- BaRuV2O8 (space group P-3): r2SCAN shifted to the HSE06 gap refractive index at long wavelengths 2.25, electronic permittivity 5.06, birefringence at long wavelengths 0.189, birefringence at 589 nm 1.600, onset of direct absorption at 1 per μm 1.92 eV, calculated onset above band gap 0.10 eV
- Fe3Ni (space group Cmmm): DFT (PBEsol) magnetic moment 1.89 μB/atom
- K2TlCu2Cl6 (space group P-1): hybrid DFT (HSE06) calculated band gap 0.00 eV
- CaRhIr2Ga4 (space group R-3m): DFT (r2SCAN) mean interband ε2 from 800 to 2500 nm 28
- CrNi15Sb4 (space group P4/mmm): DFT (r2SCAN) calculated band gap 0.00 eV
- RbSb3Se5 (space group P2_1/c): r2SCAN+rVV10 density 5.19 g/cm³, energy above competing phases -2 meV/atom, cohesive energy 3.06 eV/atom
- CaMg3C6 (space group Pm): DD-PBE0 calculated band gap 2.33 eV
- SrCaO2 (space group P4/mmm): DFT (r2SCAN) lattice thermal conductivity along a at 300 K by the Boltzmann equation in r2SCAN 7.06 W/(m K), lattice thermal conductivity along b at 300 K by the Boltzmann equation in r2SCAN 7.06 W/(m K), lattice thermal conductivity along c at 300 K by the Boltzmann equation in r2SCAN 6.28 W/(m K), free path beyond which half of the heat is carried at 300 K by the Boltzmann equation in r2SCAN 31.6 nm, mean lattice thermal conductivity with one isotope of each element at 300 K by the Boltzmann equation in r2SCAN 6.83 W/(m K), share of the heat-carrying phonons' scattering that is by four-phonon collisions at 300 K by the Boltzmann equation in r2SCAN 16.0 %